First-principles data

r²SCAN+rVV10 predicts that Fm-3m CeO2(110) on Cc Cu2SnS3(010) has a work of separation of 1.46 J/m², a shortest distance across of 1.96 Å and an interface dipole of -1.74 eV.
r²SCAN+rVV10 predicts that cubic HfRu(110)/rhombohedral CaCN$_2$(01-12) (remark: this method failed a lab check: work of separation) has a work of separation of 1.15 J/m².
r²SCAN+rVV10 predicts that tetragonal V$_8$N(100)/rhombohedral KNdTe$_2$(10-11) (remark: this method failed a lab check: work of separation) has a work of separation of 1.58 J/m².
r²SCAN+rVV10 gives fcc Pd(111)/orthorhombic BaAg$_2$(011) a work of separation of 2.58 J/m², a shortest distance across of 2.66 Å and a contact potential of 2.92 eV.
r²SCAN+rVV10 predicts that palmierite-type Ba$_3$V$_2$O$_8$(01-12)/trigonal SrMg$_2$As$_2$(0001), lattice match 2 has a work of separation of 0.845 J/m², a shortest distance across of 2.02 Å and an interface dipole of -1.42 eV.
r²SCAN+rVV10 predicts that P63/mmc Zr3Al3C5(0001) on Cmcm CaAg(111) has a work of separation of 1.90 J/m², a shortest distance across of 2.29 Å and a contact potential of 1.55 eV.
r²SCAN+rVV10 gives rhombohedral Sb(0001)/tetragonal Sr$_3$Ti$_2$O$_7$(001) (remark: this method failed a lab check: work of separation) a work of separation of 0.34 J/m².
r²SCAN+rVV10 predicts that hexagonal Ru(0001)/cubic AlAs(110), lattice match 3 (remark: this method failed a lab check: work of separation) has a work of separation of 2.66 J/m².
r²SCAN+rVV10 gives Fm-3m SrO(100) on Fd-3m Ge(100) a work of separation of 0.673 J/m², a shortest distance across of 1.85 Å and an interface dipole of -2.35 eV.
r²SCAN+rVV10 gives I4/mcm CoSn2(110) on Fm-3m HgF2(100) (remark: this method failed a lab check: work of separation) a work of separation of 2.13 J/m².
r²SCAN+rVV10 gives hexagonal NbN(10-10)/rhombohedral In$_6$WO$_{12}$(11-20) (remark: this method failed a lab check: work of separation) a work of separation of 1.00 J/m².
r²SCAN+rVV10 gives Pmc21 ScAlN2(110) [wurtzite (10-10)] on P21/c Ba3As14(010) a work of separation of 1.01 J/m², a shortest distance across of 1.85 Å and an interface dipole of -1.50 eV.
r²SCAN+rVV10 predicts that cubic MgS(100)/tetragonal PbTiO$_3$(100) has a work of separation of 0.694 J/m², a shortest distance across of 2.09 Å and an interface dipole of 0.476 eV.
r²SCAN+rVV10 gives tetragonal RbAlF$_4$(100)/monoclinic NdNbO$_4$(110) a work of separation of 0.93 J/m², a shortest distance across of 2.42 Å and an interface dipole of -0.02 eV.
r²SCAN+rVV10 gives cubic PbS(100)/rhombohedral BaTiO$_3$(11-20) a work of separation of 0.57 J/m², a shortest distance across of 2.39 Å and an interface dipole of 0.21 eV.
r²SCAN+rVV10 predicts that antifluorite Rh$_2$P(100)/tetragonal BaSrTi$_2$O$_6$(110) [perovskite (100)] (remark: this method failed a lab check: work of separation) has a work of separation of 2.99 J/m².
r²SCAN+rVV10 predicts that rock-salt MgO(100)/rhombohedral RbLuSe$_2$(0001) has a work of separation of 0.173 J/m², a shortest distance across of 3.59 Å and an interface dipole of 0.211 eV.
r²SCAN+rVV10 gives rock-salt NiO(100)/tetragonal AgAlS$_2$(101) a work of separation of 1.26 J/m², a shortest distance across of 1.81 Å and an interface dipole of -1.77 eV.
r²SCAN+rVV10 gives orthorhombic La$_2$TiO$_5$(100)/tetragonal BiOBr(001) a work of separation of 0.699 J/m², a shortest distance across of 2.61 Å and an interface dipole of -1.03 eV.
r²SCAN+rVV10 gives cubic Ca$_3$SnO(110)/cubic CdF$_2$(110) a work of separation of 2.06 J/m² and a shortest distance across of 2.18 Å.
r²SCAN+rVV10 predicts that I-42d CaGeN2(001) on Cm InGa3N4(010) [wurtzite (11-20)] has a work of separation of 3.06 J/m², a shortest distance across of 1.89 Å and an interface dipole of -1.85 eV.
r²SCAN+rVV10 predicts that tetragonal ZnCN$_2$(110)/tetragonal InGaAs$_2$(100) [zincblende (110)] has a work of separation of 0.71 J/m², a shortest distance across of 2.35 Å and an interface dipole of 0.60 eV.
r²SCAN+rVV10 predicts that Fm-3m Ag(111) on Pnma SrZnO2(001) (remark: this method failed a lab check: work of separation) has a work of separation of 1.09 J/m².
r²SCAN+rVV10 predicts that a Cu$_3$Au(111) coating on HfN(110) has a work of separation of 3.16 J/m², a work of adhesion (at most twice the metal's surface energy) of 3.16 J/m², a contact angle of 20 degrees and a spacing of 2.10 Å.